Compound; Space group; Case; Theory; Remark; Result
CaC2; I4/mmm; holes; r2SCAN + spin-orbit coupling; -; "(PF/τ)_max (300 K) 9.0 ×10¹⁰ W/(m K² s); (PF/τ)_max (600 K) 23 ×10¹⁰ W/(m K² s); (PF/τ)_max (900 K) 39 ×10¹⁰ W/(m K² s)"
Cd₂TeSe; I4̄2d, #122; conduction electrons; HSE06 + spin-orbit coupling; -; "(PF/τ)_max (300 K) 1.3 ×10¹⁰ W/(m K² s); (PF/τ)_max (600 K) 3.5 ×10¹⁰ W/(m K² s); (PF/τ)_max (900 K) 6.2 ×10¹⁰ W/(m K² s)"
BaErCuS₃; Cmcm, #63; hole-type charge carriers; HSE06; -; "(PF/τ)_max (300 K) 8.6 ×10¹⁰ W/(m K² s); (PF/τ)_max (600 K) 24 ×10¹⁰ W/(m K² s); (PF/τ)_max (900 K) 37 ×10¹⁰ W/(m K² s)"
sinoite (disilicon dinitride oxide); -; conduction electrons; r2SCAN + spin-orbit coupling; -; "(PF/τ)_max (300 K) 2.8 ×10¹⁰ W/(m K² s); (PF/τ)_max (600 K) 7.8 ×10¹⁰ W/(m K² s); (PF/τ)_max (900 K) 14 ×10¹⁰ W/(m K² s)"
MgSc₂HfS₆; R3, #146; hole-type charge carriers; r2SCAN + spin-orbit coupling; -; maximum PF/τ at room temperature with a Seebeck coefficient of at least 100 μV/K in magnitude 6.2 ×10¹⁰ W/(m K² s)
SrYAgSe₃; Cmcm, #63; conduction electrons; HSE06 + spin-orbit coupling; -; "(PF/τ)_max (300 K) 4.2 ×10¹⁰ W/(m K² s); (PF/τ)_max (600 K) 13 ×10¹⁰ W/(m K² s); (PF/τ)_max (900 K) 24 ×10¹⁰ W/(m K² s)"
Cd₂As₃I; C2/c, #15; hole-type charge carriers; r2SCAN + spin-orbit coupling; The undoped crystal's own electrons and holes change the coefficient by 10 μV/K or more up to 10¹⁸ per cm³ at 900 K, and the second set's often at heavier doping and lower temperature too. Those values hang on the gap, and on giving electrons and holes the same relaxation time. r2SCAN usually makes a gap too narrow. HSE06 gives these bands a gap of 1.44 eV; "(PF/τ)_max (300 K) 14 ×10¹⁰ W/(m K² s); (PF/τ)_max (600 K) 32 ×10¹⁰ W/(m K² s); (PF/τ)_max (900 K) 41 ×10¹⁰ W/(m K² s)"
GaSiTe; R-3m; electrons; r2SCAN + spin-orbit coupling; The undoped crystal's own electrons and holes change the coefficient by 10 μV/K or more up to 10¹⁸ per cm³ at 900 K, and the second set's often at heavier doping and lower temperature too. Those values hang on the gap, and on giving electrons and holes the same relaxation time. r2SCAN usually makes a gap too narrow. HSE06 gives these bands a gap of 1.08 eV; "maximum PF/τ at room temperature with a Seebeck coefficient of at least 100 μV/K in magnitude 13 ×10¹⁰ W/(m K² s); maximum PF/τ at 600 K with a Seebeck coefficient of at least 100 μV/K in magnitude 44 ×10¹⁰ W/(m K² s)"
Ba₂Ta₂O₇; Cmcm, #63; conduction electrons; HSE06 + spin-orbit coupling; -; "(PF/τ)_max (300 K) 5.6 ×10¹⁰ W/(m K² s); (PF/τ)_max (600 K) 16 ×10¹⁰ W/(m K² s); (PF/τ)_max (900 K) 27 ×10¹⁰ W/(m K² s)"
lithium titanium silicate; P4/nmm, #129; conduction electrons; r2SCAN + spin-orbit coupling; -; "(PF/τ)_max (300 K) 13 ×10¹⁰ W/(m K² s); (PF/τ)_max (600 K) 19 ×10¹⁰ W/(m K² s); (PF/τ)_max (900 K) 17 ×10¹⁰ W/(m K² s)"
Ca5Ga6O14; Cmc21; holes; HSE06 + spin-orbit coupling; -; "(PF/τ)_max (300 K) 10 ×10¹⁰ W/(m K² s); (PF/τ)_max (600 K) 10 ×10¹⁰ W/(m K² s); (PF/τ)_max (900 K) 9.8 ×10¹⁰ W/(m K² s)"
Bi₂Hg₃S₂Cl₈; C2/m, #12; conduction electrons; HSE06 + spin-orbit coupling; -; "(PF/τ)_max (300 K) 7.3 ×10¹⁰ W/(m K² s); (PF/τ)_max (600 K) 10 ×10¹⁰ W/(m K² s); (PF/τ)_max (900 K) 9.8 ×10¹⁰ W/(m K² s)"
melilite-type dicalcium magnesium disilicate; -; conduction electrons; r2SCAN + spin-orbit coupling; -; "(PF/τ)_max (300 K) 2.9 ×10¹⁰ W/(m K² s); (PF/τ)_max (600 K) 8.0 ×10¹⁰ W/(m K² s); (PF/τ)_max (900 K) 14 ×10¹⁰ W/(m K² s)"
Bi3NbO7; C2221; electrons; r2SCAN + spin-orbit coupling; -; "(PF/τ)_max (300 K) 7.9 ×10¹⁰ W/(m K² s); (PF/τ)_max (600 K) 18 ×10¹⁰ W/(m K² s); (PF/τ)_max (900 K) 24 ×10¹⁰ W/(m K² s)"
ZnInGaSe2S2; P1; holes; HSE06 + spin-orbit coupling; -; "(PF/τ)_max (300 K) 10 ×10¹⁰ W/(m K² s); (PF/τ)_max (600 K) 30 ×10¹⁰ W/(m K² s); (PF/τ)_max (900 K) 45 ×10¹⁰ W/(m K² s)"
K₂ZrGe₂O₇; C2/c, #15; hole-type charge carriers; r2SCAN + spin-orbit coupling; -; "(PF/τ)_max (300 K) 9.4 ×10¹⁰ W/(m K² s); (PF/τ)_max (600 K) 15 ×10¹⁰ W/(m K² s); (PF/τ)_max (900 K) 16 ×10¹⁰ W/(m K² s)"